Within r2SCAN+rVV10, strontium hexafluorogermanate (SrGeF6) (Fm-3m, cubic) is found to have a unit cell volume (32 atoms) of 588.9 Å³ and a volume per atom of 18.40 Å³. Within r2SCAN+rVV10, C13H6Cl2N3O2 (P21/c) is found to have a unit-cell volume (104 atoms) of 1212 Å³ and a volume per atom of 11.65 Å³. TiCuSiP (P4/nmm, tetragonal) was studied in PET-OMAD-S (machine-learned potential), where its conventional cell volume equals 106.2 Å³, its number of atoms in the cell equals 8 and its volume per atom equals 13.27 Å³. Within r²SCAN, MnPd2H (I-4m2, tetragonal) is found to have a unit cell volume of 96.72 Å³, a number of formula units Z of 2 and a volume per atom of 12.09 Å³. CaPtSn (F-43m, cubic) was studied in r²SCAN, where its unit cell volume (Z = 4) equals 292.7 Å³. Within r2SCAN+rVV10, BiMnSe2Br (R-3m, rhombohedral) is found to have a unit cell volume (hexagonal axes, 30 atoms) of 803.1 Å³. Within GGA-PBEsol, Au4Zn (I4/mmm, tetragonal) is found to have a conventional cell volume (Z = 2) of 163.1 Å³. Mg2SnO3 (P2/m, monoclinic) was studied in WC, where its unit cell volume (Z = 2) equals 147.3 Å³. TaSn2 (I4/mcm, tetragonal) was studied in r²SCAN, where its unit-cell volume (12 atoms) equals 267.4 Å³. In2GaAs3 (Cc) was studied in GGA-PBEsol, where its cell volume equals 630.5 Å³ and its number of atoms in the cell equals 24. Within r2SCAN+rVV10, potassium tetrahydroborate (KBH4) (P4_2/nmc, tetragonal) is found to have a volume of the unit cell of 139.4 Å³ and a number of atoms in the cell of 12. Within r²SCAN, Cs5Au4F (I4) is found to have a unit cell volume (20 atoms) of 864.2 Å³.